Computed values

Within r2SCAN, UCuGa in #194 is found to have an energy above hull of 0.0 meV/atom, a cohesive energy of 4.29 eV/atom, a states at Fermi level of 0.81 per eV per atom, an unenhanced Sommerfeld coefficient of 5.73 mJ/(mol K²), a density of 11.66 g/cm³ and a formation energy with spin-orbit coupling of -0.221 eV/atom.
HfV2Al4 in I4/mmm was studied in PBEsol+DMFT, where its electronic heat capacity coefficient γ equals 8.085 mJ/(mol K²).
Within r2SCAN, TaNb₂Sb in #40 is found to have an energy above hull of 1 meV/atom, a cohesive energy of 6.14 eV/atom, a states at Fermi level of 0.31 per eV per atom, an unenhanced Sommerfeld coefficient of 2.96 mJ/(mol K²), a density of 11.04 g/cm³ and a formation energy with spin-orbit coupling of -0.296 eV/atom.
Pd₅PtAl₂ in #139 was studied in PBEsol+DMFT, where its electronic heat capacity coefficient γ equals 12.088 mJ/(mol K²).
Within PBEsol+DMFT, HfTi₄MoSi₄ in #83 (-2.4% uniaxial strain along [110]) is found to have an electronic heat capacity coefficient γ of 13.04 mJ/(mol K²).
CaAuIn4 in Pmma was studied in r2SCAN, where its energy above hull equals 94 meV/atom, its cohesive energy equals 2.88 eV/atom, its states at Fermi level equals 0.39 per eV per atom, its unenhanced Sommerfeld coefficient equals 5.46 mJ/(mol K²), its density equals 7.66 g/cm³ and its formation energy with spin-orbit coupling equals -0.366 eV/atom.
Within PBEsol+DMFT, CoTi₂Cu₂ in #164 is found to have an electronic heat capacity coefficient γ of 15.380 mJ/(mol K²).
Within r2SCAN, ZrTi₂Ni₂Pd₂As₄ in #6 is found to have an energy above hull of 40 meV/atom, a cohesive energy of 4.78 eV/atom, a states at Fermi level of 0.14 per eV per atom, an unenhanced Sommerfeld coefficient of 3.7 mJ/(mol K²) and a density of 7.61 g/cm³.
Sn₃P₄ in #12 was studied in r2SCAN, where its energy above hull equals 88 meV/atom, its cohesive energy equals 3.29 eV/atom, its states at Fermi level equals 0.27 per eV per atom, its unenhanced Sommerfeld coefficient equals 4.48 mJ/(mol K²), its density equals 4.95 g/cm³ and its formation energy with spin-orbit coupling equals 0.046 eV/atom.
silver polonide (Ag₂Po) in #14 was studied in r2SCAN, where its energy above hull equals 7 meV/atom, its cohesive energy equals 2.64 eV/atom, its states at Fermi level equals 0.06 per eV per atom, its unenhanced Sommerfeld coefficient equals 0.42 mJ/(mol K²), its density equals 9.65 g/cm³ and its formation energy with spin-orbit coupling equals 0.047 eV/atom.
Within r2SCAN, ZrTi₂Co₂ in #139 is found to have an energy above hull of 166 meV/atom, a cohesive energy of 5.06 eV/atom, a states at Fermi level of 0.68 per eV per atom, an unenhanced Sommerfeld coefficient of 8.05 mJ/(mol K²) and a density of 6.47 g/cm³.
TiTaNiAu in P4mm was studied in PBEsol+DMFT, where its electronic heat capacity coefficient γ equals 5.184 mJ/(mol K²).
Within PBEsol, tungsten diphosphide (WP₂) in #12 is found to have a lowest optical phonon at the zone centre (negative if imaginary) of 139.8 cm⁻¹, a mean linear thermal expansion coefficient at 300 K of 5.902 10⁻⁶/K, a mean Grüneisen parameter at 300 K of 1.459, a heat capacity at constant pressure at 300 K of 65.16 J/(mol K) and an entropy at 298.15 K of 67.89 J/(mol K).
Within r2SCAN, SrYPd₄In₂ in #187 is found to have an energy above hull of 21 meV/atom, a cohesive energy of 4.17 eV/atom, a states at Fermi level of 0.52 per eV per atom, an unenhanced Sommerfeld coefficient of 9.76 mJ/(mol K²) and a density of 7.95 g/cm³.
Within r2SCAN, Mg₂Pd₅Sb₂ in #123 is found to have an energy above hull of 228 meV/atom, a cohesive energy of 3.60 eV/atom, a states at Fermi level of 0.34 per eV per atom, an unenhanced Sommerfeld coefficient of 7.29 mJ/(mol K²), a density of 8.17 g/cm³ and a formation energy with spin-orbit coupling of -0.375 eV/atom.
TaVSi₂P₂ in #99 was studied in PBEsol+DMFT, where its electronic heat capacity coefficient γ equals 4.014 mJ/(mol K²).
Within PBEsol+DMFT, Au₅Co in #65 (on the lattice of Ir5Co) is found to have an electronic heat capacity coefficient γ of 27.738 mJ/(mol K²).
Within r2SCAN, Sr2AuAl3 in Fmmm is found to have an energy above hull of 64 meV/atom, a cohesive energy of 3.39 eV/atom, a states at Fermi level of 0.55 per eV per atom, an unenhanced Sommerfeld coefficient of 7.80 mJ/(mol K²), a density of 4.70 g/cm³ and a formation energy with spin-orbit coupling of -0.438 eV/atom.
La₂MgNi in #123 was studied in r2SCAN, where its energy above hull equals 63 meV/atom, its cohesive energy equals 3.70 eV/atom, its states at Fermi level equals 0.74 per eV per atom, its unenhanced Sommerfeld coefficient equals 7.00 mJ/(mol K²) and its density equals 5.58 g/cm³.
Within r2SCAN, Ba₈AgAu₄ in #12 is found to have an energy above hull of 58 meV/atom, a cohesive energy of 3.02 eV/atom, a states at Fermi level of 0.90 per eV per atom, an unenhanced Sommerfeld coefficient of 27.6 mJ/(mol K²), a density of 6.01 g/cm³ and a formation energy with spin-orbit coupling of -0.492 eV/atom.
Within r2SCAN, Ca2MnN3 in P-1 is found to have an isochoric heat capacity (50 K) of 15.0 J/(mol K), an isochoric heat capacity (100 K) of 49.8 J/(mol K), an isochoric heat capacity (200 K) of 93.6 J/(mol K), an isochoric heat capacity (298 K) of 115.2 J/(mol K), an isochoric heat capacity (600 K) of 138.6 J/(mol K) and an isochoric heat capacity (1000 K) of 145.2 J/(mol K).
Within r2SCAN, W₅₈Co₂₇Ta₁₅ metallic glass (at.%) (remark: a learned potential made the glass) is found to have a vibrational entropy at 300 K of 4.40 k_B per atom and a zero-point energy of 27.8 meV/atom.
V4InAlC2 in P-6m2 (at 6 GPa) was studied in PBEsol+DMFT, where its electronic heat capacity coefficient γ equals 13.408 mJ/(mol K²).
YPu3N4 in Cmmm was studied in r2SCAN, where its energy above hull equals 0.0 meV/atom, its cohesive energy equals 5.80 eV/atom, its states at Fermi level equals 0.45 per eV per atom, its unenhanced Sommerfeld coefficient equals 8.56 mJ/(mol K²), its density equals 12.04 g/cm³ and its formation energy with spin-orbit coupling equals -1.693 eV/atom.